{"formula": "K8Sb2Se", "sg": "Immm", "xc": "r2SCAN+rVV10", "a-axis electron effective mass [m_0]": 0.21, "electron effective mass along c [m_0]": 0.22, "electron effective mass along b [m_0]": 0.22}
{"formula": "PbAl2(SeO3)4", "sg": "P1", "xc": "DFT-r2SCAN", "effective electron mass at 27° to the [110] direction [m_0]": 0.83, "effective electron mass at 12° to the [1−11] direction [m_0]": 1.3, "effective electron mass at 16° to the [011] direction [m_0]": 6.4}